DFT results

Q: What does r²SCAN give for InNiTlF₆ in P312 (lattice parameters set to TlNiGaF₆ values)?
A: The magnetic moment per atom is 0.2 μB/atom.